Within DFT (r2SCAN), Ni1 Pt1 Ta1 Ti1 in P4mm, No. 99 is found to have a CIELAB lightness of 79, an a* (CIELAB colour) of 1, a b* coordinate in CIELAB colour space of 1 and a chroma C* of 2.